Calculated properties

BiAsS3 [P21/c] by r²SCAN+rVV10 -> unit cell volume (Z = 8) 957.2 Å³, volume per atom 23.93 Å³